compound	space group	theory	remark	result
Cu9Cd3GeSb3Se13	R3	r2SCAN	-	unit-cell volume (hexagonal axes, Z = 3) 1997 Å³
CsHgGaF6	P312	HSE06	-	unit cell volume (Z = 1) 181.7 Å³
Tl2InSbS4	I-42m	AM05	-	unit cell volume 452.8 Å³; number of atoms in the cell 16
Cu3Au-type Ni3Mn	-	PET-OMat-S (machine-learned potential)	-	volume of the conventional unit cell (4 atoms) 44.99 Å³
Ca2MgZnN	P4/mmm	optB86b-vdW	-	volume of the unit cell (5 atoms) 101.3 Å³
SrNa	Pm-3m	PET-OMat-S (machine-learned potential)	-	volume of the conventional unit cell 91.25 Å³; number of atoms in the cell 2
Ni2Pt	P1	r2SCAN	-	conventional cell volume (12 atoms) 148.8 Å³; volume per atom 12.40 Å³
NaAg2TlSe2	P-3m1	PET-OMat-S (machine-learned potential)	-	unit cell volume (Z = 1) 151.7 Å³
NbTaN2	P-6m2	PBE	-	cell volume V 128.9 Å³; number of atoms in the cell 12
Ta2Nb2PN3	C2	PET-MAD-S 1.6 (machine-learned potential)	-	cell volume V (16 atoms) 194.4 Å³
Mn2As	P4/nmm	MACE-MPA-0 (machine-learned potential)	-	unit cell volume 83.64 Å³; number of formula units Z 2
In2GaP2As	P3m1	LDA	-	cell volume V (6 atoms) 144.1 Å³
SmIn2O4Cl	P4/mmm	HSE06	-	cell volume 132.6 Å³; number of formula units Z 1
CaPbTeO6	P42nm	r²SCAN+rVV10	-	cell volume V 237.4 Å³; number of formula units Z 2; volume per atom 13.19 Å³
KMo2Mn2O10	C2/m	PBE+U	-	unit cell volume (30 atoms) 488.4 Å³
In2AsAl2P5	I-4m2	PBEsol	-	conventional cell volume (20 atoms) 448.4 Å³
Sn3SeTeS	C2	r2SCAN	doubtful: the cells may differ in a second way, such as a distortion that only some of them made, so their differences needn't come from the stated change	unit cell volume 344.2 Å³; number of formula units Z 2
InGaAlAs3	C2221	r2SCAN	-	unit cell volume 589.0 Å³; number of formula units Z 4
InSb2Se	C2/m	r²SCAN+rVV10	-	cell volume V (Z = 4) 499.7 Å³; volume per atom 31.23 Å³
FeCoCuPb	F-43m	PBEsol	-	conventional cell volume (16 atoms) 224.4 Å³
AsSeI	P21/c	PBEsol	-	cell volume V 358.6 Å³; number of formula units Z 4; volume per atom 29.88 Å³
PtPdAgGa	P4mm	optB86b-vdW	-	cell volume V (4 atoms) 61.24 Å³
AuNi7	Fm-3m	EAM (force field)	-	unit cell volume 372.3 Å³; number of atoms in the cell 32; volume per atom 11.63 Å³
La4Pd2Sn5	C2/m	PET-OMAD-S (machine-learned potential)	-	unit-cell volume 580.4 Å³; number of formula units Z 2
Ba2ZrTiO6	Fm-3m	PBEsol	-	cell volume V 542.1 Å³; number of atoms in the cell 40
La3Cu2	I4/mmm	r2SCAN	-	volume of the conventional unit cell 269.7 Å³; number of atoms in the cell 10; volume per atom 26.97 Å³
cubic ZrC	-	PBE	-	unit cell volume (8 atoms) 105.4 Å³
stumpflite (PtSb)	-	PBEsol	-	unit-cell volume 82.31 Å³; number of formula units Z 2
Ti2Ni5Pt	Cmcm	r2SCAN	-	unit cell volume 386.6 Å³; number of atoms in the cell 32
TlBeScS3	Cmcm	r2SCAN	-	cell volume V (24 atoms) 518.4 Å³
YCu5S4	P-1	r²SCAN+rVV10	-	conventional cell volume 332.6 Å³; number of atoms in the cell 20; volume per atom 16.63 Å³
Ag2AlGaS4	I-4	r2SCAN	-	cell volume V 341.9 Å³; number of formula units Z 2